Simulation summary

Within DFT-PBEsol, Zr3HfO (No. 221) is found to have an intraband plasma frequency ω_p (isotropic average) of 4.751 eV, a directionally averaged resistivity–mean free path product of 10.57 10⁻¹⁶ Ω m², a ν_H of 0.281, a v_L (polycrystal) of 5.241 km/s, a shear sound speed (polycrystalline) of 2.894 km/s and a Debye temperature from elastic constants of 366.0 K.